{"compound": "half-Heusler LiCdP", "method": "r2SCAN", "total magnetic moment [μB/formula unit]": 0.00}
{"compound": "GdPt2", "space_group": "Fd-3m, #227", "method": "LDA", "magnetic moment per formula unit [μB]": 0.00}
{"compound": "MnCoPtPd", "space_group": "Pmm2, #25", "method": "PBE", "total magnetic moment per formula unit [μB]": 0.00}
{"compound": "Cs16Li16Co7O28(BO3)F", "space_group": "P1", "method": "r2SCAN+U", "remark": "the magnetic order is undecided", "net magnetic moment [μB/formula unit]": 5.00}
{"compound": "CsMnSb", "space_group": "P4/nmm, #129", "method": "HSE06", "net moment per formula unit [μB]": 0.00}
{"compound": "ZnNi5", "space_group": "P-62m, #189", "method": "HSE06", "total spin moment [μB/formula unit]": 3.24}
{"compound": "NdPt4In", "space_group": "F-43m, #216", "method": "r2SCAN", "remark": "4f moments left out", "total magnetic moment [μB/formula unit]": 0.00}
{"compound": "TiAg3", "space_group": "P63/mmc", "method": "optB88-vdW", "remark": "other calculations of this phase find no net moment", "total spin moment [μB per formula unit]": 1.08}